Calculated properties

When a substitutional Hf impurity at the Y site (HfY) in rhombohedral Y2Te3 (diyttrium tritelluride) [No. 166] (at the chemical potential limit most favorable to the defect) is calculated with r²SCAN+rVV10 with HSE06 band edges (remark: further charges may be stable), the formation energy with Fermi level at valence band top (charge +1) is -0.15 eV and the formation energy with Fermi level at valence band top (charge 0) is 1.29 eV.

When Ta4Ni2N [Fd-3m] is calculated with r2SCAN meta-GGA (remark: metallic, and in good metals electrons carry most of the heat), the bulk over shear modulus is 2.06, the longitudinal sound speed is 5.38 km/s, the transverse sound speed is 2.92 km/s, the mean sound speed is 3.26 km/s, the Debye temperature is 406 K and the minimum lattice thermal conductivity is 1.1 W/(m K).

We ran r2SCAN meta-GGA on K3MnH6 [Fm-3m] and found that its distance to the next valence band of its spin is 1.35 eV.

When monoclinic Ti2NiPtGe2 [No. 6] is calculated with r2SCAN meta-GGA, the energy above hull is 23 meV/atom, the cohesive energy is 5.42 eV/atom, the density is 8.45 g/cm³ and the formation energy with spin-orbit coupling is -0.838 eV/atom.

When LiAl(SO4)2 [C2/m] is calculated with r2SCAN meta-GGA, the formation energy is -2.0 eV per atom.

When monoclinic Cs2OsO2F4 [No. 12] (uniaxial strain ε = +2.4% along [001]) is calculated with DFT (PBEsol) (remark: doubtful), the static dielectric constant is 9.

When CuGe3As4 [Pmn21] is calculated with HSE06 hybrid DFT, the calculated band gap is 0.0 eV.

When monoclinic Ag2In2Te3S [No. 5] (temperature: 600, bands: hse06, carriers: electrons, doping: 19) is calculated with r²SCAN's bands fitted to HSE06's (with spin-orbit coupling), the band gap of the bands used, in HSE06 with spin-orbit coupling is 0.94 eV.

We ran r²SCAN+rVV10 on rhombohedral Ba3MnThS6 [No. 167] and found that its quadrupole coupling size (Mn) is 4.86 MHz, its highest NQR line (Mn) is 1.46 MHz, its field gradient Vzz (Th) is -47.9 ×10²¹ V/m², its field gradient's asymmetry (Th) is 0.00, its quadrupole coupling size (Th) is 3599 MHz and its highest NQR line (Th) is 1080 MHz.

We ran r2SCAN meta-GGA on orthorhombic Ba2In3Sn [No. 25] and found that its electrons per atom (filled shells, Ba 5p) is 6.0, its band centre from the Fermi level (filled shells, Ba 5p) is -14.12 eV, its electrons per atom (filled shells, In 5s) is 1.2, its band centre from the Fermi level (filled shells, In 5s) is -5.92 eV, its electrons per atom (filled shells, In 5p) is 2.6 and its band centre from the Fermi level (filled shells, In 5p) is -2.17 eV.

We ran r²SCAN+rVV10 on amorphous AlSiBON (25.8 at.% Al, 13.7 at.% Si, 3.4 at.% B, 28.5 at.% O and 28.5 at.% N) (remark: a learned potential made the glass) and found that its mean Born charge (Al) is 2.74 e, its mean Born charge (B) is 1.93 e, its mean Born charge (N) is -2.26 e, its mean Born charge (O) is -1.97 e and its mean Born charge (Si) is 3.13 e.

We ran r²SCAN+U on rhombohedral Na2Mn(CO3)2 [No. 148] and found that its electron effective mass is 1.10 electron masses.

When orthorhombic Mg2Au8Ge [No. 71] is calculated with r2SCAN meta-GGA, the electrons per atom (filled shells, Au 5d) is 9.8, the band centre from the Fermi level (filled shells, Au 5d) is -4.71 eV, the electrons per atom (filled shells, Ge 4s) is 1.7, the band centre from the Fermi level (filled shells, Ge 4s) is -9.08 eV, the electrons per atom (filled shells, Ge 4p) is 3.1 and the band centre from the Fermi level (filled shells, Ge 4p) is -4.49 eV.

We ran r2SCAN meta-GGA on monoclinic Na3LiTc2O6 [No. 12] and found that its electron mass (at 6° from a) is 4.5 m_e, its electron mass (along b) is 5.0 m_e and its electron mass (at 6° from the normal to the ab plane) is 18 m_e.

When monoclinic Ag2In2TeS3 [No. 5] is calculated with r²SCAN+rVV10, the field gradient Vzz (Ag) is 4.42 ×10²¹ V/m², the field gradient's asymmetry (Ag) is 0.54, the field gradient Vzz (In) is 1.17 ×10²¹ V/m², the field gradient's asymmetry (In) is 0.45, the quadrupole coupling size (In) is 21.8 MHz and the highest NQR line (In) is 3.58 MHz.

We ran HSE06 + spin-orbit coupling on the junction between InAs and Zn0.5Cd0.5Se0.5625Te0.4375 on InAs(110) and found that its hole barrier from the first layer into the second is 0.463 eV, its calculated first layer's gap is 0.300 eV and its calculated second layer's gap is 1.45 eV.

We ran r²SCAN + spin-orbit coupling on orthorhombic Li4Sr3Sb4 [No. 71] (remark: The undoped crystal's own electrons and holes change the coefficient by 10 μV/K or more up to 10²⁰ per cm³ at 300 K, up to 10²¹ at 600 K and up to 10²¹ at 900 K, and the second set's often at heavier doping and lower temperature too. Those values, of which some even have their sign reversed, hang on the overlap, and on giving electrons and holes the same relaxation time. r2SCAN can close a real gap. HSE06 gives these bands no gap) and found that its undoped Seebeck coefficient (c, 300 K) is 67 μV/K, its undoped Seebeck coefficient (c, 600 K) is 112 μV/K and its undoped Seebeck coefficient (c, 900 K) is 141 μV/K.

When stannite-type copper magnesium tin selenide(001) is calculated with r2SCAN meta-GGA, the surface ionization energy is 5.1 eV.

We ran r²SCAN+rVV10 with HSE06 band edges on a substitutional Al impurity at the Si site (AlSi) in cubic SiAs4Se8 [No. 216] (at the chemical potential limit most favorable to the defect) and found that its formation energy with Fermi level in mid gap is -0.08 eV.

We ran r²SCAN+rVV10 shifted to the HSE06 gap on triclinic C19H17ClO2 [No. 2] and found that its onset of direct absorption at 1 per μm is 3.97 eV, its calculated onset above band gap is 0.06 eV, its onset of direct absorption at 10 per μm is 4.01 eV, its direct absorption at 589 nm is 0.00 per μm and its efficiency of an ideal solar cell 0.5 μm thick by direct absorption is 0.0 %.

When the (110) surface of Ti2MoFe [P4/mmm] (6.4 Å film) is calculated with DFT (PBEsol), the magnetic moment is 0.2 μB per atom.

When tetragonal Sr2MgIn4Ga3 [No. 115] is calculated with r2SCAN meta-GGA, the interband ε2 (3 eV) is 18 and the interband ε2 (5 eV) is 4.4.

We ran r2SCAN meta-GGA on orthorhombic SrYCuSe2S [No. 63] and found that its highest polar longitudinal frequency is 304 cm-1.

We ran r2SCAN meta-GGA on monoclinic SrY2Ni4Ga2 [No. 12] and found that its reflectance (450 nm) is 52 %, its reflectance (550 nm) is 51 %, its reflectance (633 nm) is 53 % and its reflectance (650 nm) is 53 %.

We ran vdW-DF2 on NiPtAl2 [P4/mmm] and found that its formation energy is -0.7 eV per atom.

We ran r2SCAN meta-GGA on SrAl12 [I4/mmm] and found that its absorption of a small sphere in water (400 to 700 nm) is 4.5 μm²/μm³ and its absorption of a small sphere in water (700 to 1350 nm) is 1.4 μm²/μm³.

When SiO2/Si(110) graded interface with B substituted for Si (1.59×10¹⁴ cm⁻²) is calculated with r2SCAN meta-GGA (remark: a nearly equal site gives another shift; an idealized interface; this method failed its lab check), the segregation energy (from the interior of Si) is -0.11 eV.

We ran r2SCAN meta-GGA on monoclinic Ba2SiO2S2 [No. 11] (600 K) and found that its cubic forces at classical thermal displacements percent of harmonic is 24, its four phonon percent of heat carrying phonons scattering is 15 and its tunnelling percent of conductivity is 16.

We ran r2SCAN meta-GGA on tetragonal La2NiIn8 [No. 123] and found that its volume is 25 Å³ per atom.

When a vacant N site (VN) in rhombohedral MgZrN2 [No. 166] (at the chemical potential limit most favorable to the defect) is calculated with r²SCAN with HSE06 band edges (remark: further charges may be stable), the formation energy with Fermi level in mid gap is -0.22 eV.

We ran r2SCAN meta-GGA on tetragonal ZrNb2Ge2 [No. 127] and found that its quadrupole coupling size (Nb) is 16.8 MHz, its highest NQR line (Nb) is 2.79 MHz, its field gradient Vzz (Ge) is 5.53 ×10²¹ V/m², its field gradient's asymmetry (Ge) is 0.80, its quadrupole coupling size (Ge) is 26.2 MHz and its highest NQR line (Ge) is 4.14 MHz.

When trigonal YScRuO6 [No. 163] is calculated with r2SCAN meta-GGA, the site moments (Ru) is 1.13 μB and the site moments (O) is 0.06 μB.